{"formula": "MgTcF6", "sg": "R-3", "xc": "PET-MAD-S 1.6 (machine-learned potential)", "unit cell volume (hexagonal axes) [Å³]": 303.2, "number of formula units Z": 3}
{"formula": "SrCaWO5", "sg": "P212121", "xc": "DFT (r2SCAN)", "unit cell volume (Z = 4) [Å³]": 456.3, "volume per atom [Å³]": 14.26}